compound  space group  case  functional  defect formation energy with EF halfway between the VBM and CBM [eV]
BeZnSe2  I-42d  Se_i, under the most favorable growth conditions for the defect  r²SCAN with HSE06 band edges  3.10
PdTa2S6  C2/m  H_i, under the most favorable growth conditions for the defect  r²SCAN+rVV10 with HSE06 band edges  0.77
wurtzite GaN  -  As_Ga, under the most favorable growth conditions for the defect  r²SCAN with HSE06 band edges  2.77
2H-WS2  -  P_S, under the most favorable growth conditions for the defect  r²SCAN+rVV10 with HSE06 band edges  0.49